First-principles data

| crystal | symmetry | case | functional | remark | barrier to splitting gaseous H2O in r2SCAN [eV] | barrier to splitting adsorbed H2O in r2SCAN [eV] | transition-state energy for splitting H2O in r2SCAN [eV] |
|---|---|---|---|---|---|---|---|
| orthorhombic Nb2SiB2 | Pmmn | (001) surface | r2SCAN | on (001), nearest to Si | 0.27 | 0.39 | 0.27 |
| monoclinic MgAg4In | C2/m | (100) surface | r2SCAN | on (100), O next to Mg, H to Ag | 0.37 | 1.05 | 0.37 |